- amorphous O$_{0.6}$Al$_{0.4}$, Au$_\text{Al}$ center, ⟨…⟩ over sites: HSE06 (remark: this method missed its lab check; a learned potential made the glass; only 3 of 6 sites gave a value; often inside a band) E$_t$ − E$_V$, vertical transition 0 → +1 -0.31 eV, unrelaxed charge transition level, energy below E$_{CBM}$, 0 → +1 in the 0 geometry 5.78 eV